Simulation summary

| crystal | symmetry | method | result |
|---|---|---|---|
| BaRh₂SnSb | P4/nmm, No. 129 | DFT-r2SCAN | energy above hull (E_hull) 29 meV atom⁻¹; E_coh 4.46 eV per atom; Fermi-level density of states 0.75 per eV per atom; γ_band 8.90 mJ/(mol K²); crystal density 8.35 g/cm3; DFT+SOC formation energy -0.715 eV per atom |
| NbW₃Se₇Te | P3m1, No. 156 | PBEsol+DMFT | electronic specific heat coefficient C_el/T 19.48 mJ/(mol K²) |
| BaCaZnBi₂ | Cmc2₁, No. 36 | r2SCAN+rVV10 | heat capacity at constant volume (50 K) 69.0 J/(mol K); heat capacity at constant volume (100 K) 103.5 J/(mol K); heat capacity at constant volume (200 K) 118.5 J/(mol K); heat capacity at constant volume (298 K) 122.0 J/(mol K); heat capacity at constant volume (600 K) 124.0 J/(mol K); heat capacity at constant volume (1000 K) 124.5 J/(mol K) |
| Fr₃Be₂F₈ | R3̄m, No. 166 | DFT-r2SCAN | energy above hull (E_hull) 46 meV atom⁻¹; Fermi-level density of states 0.82 per eV per atom; γ_band 25.0 mJ/(mol K²); crystal density 5.56 g/cm3; DFT+SOC formation energy -3.006 eV per atom |
| Y₂CuHfO₆ | Pbcn, No. 60 | PET-OMat, harmonic, at constant volume, on a structure that the potential relaxed and DFT didn't | MLIP harmonic C_V(298 K) 203 J/(mol K) |
| LaPdGa₂Ge | C2, No. 5 | PBEsol+DMFT | electronic specific heat coefficient C_el/T 2.485 mJ/(mol K²) |
| MgCu₁₄Si | Amm2, No. 38 | DFT-r2SCAN | energy above hull (E_hull) 61 meV atom⁻¹; E_coh 3.80 eV per atom; Fermi-level density of states 0.31 per eV per atom; γ_band 11.8 mJ/(mol K²); crystal density 8.25 g/cm3 |
| CaRhSi₄ | C2/m, No. 12 | DFT-r2SCAN | energy above hull (E_hull) 78 meV atom⁻¹; E_coh 4.83 eV per atom; Fermi-level density of states 0.30 per eV per atom; γ_band 4.26 mJ/(mol K²); crystal density 3.98 g/cm3 |